We ran r²SCAN on AgSbF6 in R-3 and found that its energy above hull is 0.0 meV/atom, its cohesive energy is 3.56 eV/atom, its density is 4.51 g/cm³ and its formation energy with spin-orbit coupling is -2.214 eV/atom. As measured, AgSbF6 (KSbF6 type, cubic, Ia-3) has a density of 4.75 g/cm³ (pycnometry).

When Cu8Ge3 in C2/m is calculated with r²SCAN, the elastic constant (C44) is 29.9 GPa, the elastic constant (C55) is 42.2 GPa, the elastic constant (C66) is 54.2 GPa, the elastic constant (C15) is -19.1 GPa, the elastic constant (C25) is 3.3 GPa and the elastic constant (C35) is 2.1 GPa.